Calculated properties

| compound | symmetry | method | result |
|---|---|---|---|
| Pb7GeO8 | Cm | rev-vdW-DF2 | cell volume V (Z = 2) 594.2 Å³ |
| Na2AgBi3ZrS8 | C2/m | PET-OMat-S (machine-learned potential) | cell volume V (30 atoms) 743.0 Å³ |